Simulation summary

compound, symmetry, system, theory, remark, result
rhombohedral Y2SbSe, "R-3m, No. 166", -, r2SCAN, -, atomic volume 26.9 Å³ per atom
(H3O)LiSO4, Pna21, electrons, r2SCAN + spin-orbit coupling, -, (PF/τ)_max (600 K) 8.9 ×10¹⁰ W/(m K² s); (PF/τ)_max (900 K) 16 ×10¹⁰ W/(m K² s)
FeRuIr4, Pmmm, -, r2SCAN, -, DOS(E_F) (with SOC) 0.90 per eV per atom; SOC-corrected cohesive energy 6.09 eV per atom
orthorhombic SrCaAl, "Pnma, No. 62", -, r2SCAN, -, n(Al 3p) per atom summed over filled states 3.4; barycentre of the filled part of the Al 3p band referenced to the Fermi energy -0.83 eV
Sr3Ga2O6, I4/mmm, -, r2SCAN, -, volumetric mass density 5.53 g/cm3; formation energy ΔE_cp relative to the most competing phases 16 meV per atom; cohesive energy of the solid 5.20 eV per atom
orthorhombic SrPt5Ge2, "Immm, No. 71", -, r2SCAN, -, DOS(E_F) (with SOC) 0.31 per eV per atom
tetragonal CaHfTiPt2, "I-4m2, No. 119", -, r2SCAN, -, 11 component of the elastic stiffness tensor in Voigt notation 181 GPa; 12 component of the elastic stiffness tensor in Voigt notation 87.3 GPa; 13 component of the elastic stiffness tensor in Voigt notation 94.7 GPa; 33 component of the elastic stiffness tensor in Voigt notation 161 GPa; 44 component of the elastic stiffness tensor in Voigt notation 35.1 GPa; 66 component of the elastic stiffness tensor in Voigt notation 51.1 GPa
monoclinic CaMg(AsO4)F, "C2/c, No. 15", sulfur replacing fluorine (S_F), r2SCAN with HSE06 band edges, further charges may be stable, "ZPL energy for hole capture by the -1 charge state 3.97 eV; lattice relaxation energy for hole capture by the -1 charge state 1.22 eV; ⟨ħω⟩ (h⁺ capture, initial q = -1) 54 meV; Huang–Rhys factor S (lower bound, hole capture, q = -1) 22.7; classical activation energy for non-radiative capture of a hole by the defect with charge -1 1.55 eV; emission peak energy for radiative hole capture in charge state -1 2.75 eV"
anti-cotunnite Mg2Sn, -, -, r2SCAN, -, Sn-5s N(E_F) per eV per Sn atom 0.012; Sn-5p N(E_F) per eV per Sn atom 0.39
hexagonal Ti3Rh2IrGa3, "P-62m, No. 189", -, r2SCAN, -, shortest Rh–Ga bond length 2.57 angstrom; shortest Ir–Ga bond length 2.58 angstrom; shortest Ti–Rh bond length 2.71 angstrom
tetragonal ZrTi2Mo, "P4/mmm, No. 123", "vanadium replacing titanium, on 1 of 16 sublattice sites", r2SCAN+D3(BJ), -, D(E) averaged from about 0.4 eV below to about 0.4 eV above E_F 1.314 states/eV per atom
monoclinic Pd2AgGa8, "C2/m, No. 12", -, r2SCAN, -, absorptive part of the interband relative permittivity at 0.5 eV 90; absorptive part of the interband relative permittivity at 0.75 eV 89; absorptive part of the interband relative permittivity at 1 eV 70; absorptive part of the interband relative permittivity at 1.25 eV 56; absorptive part of the interband relative permittivity at 1.5 eV 47; absorptive part of the interband relative permittivity at 2 eV 33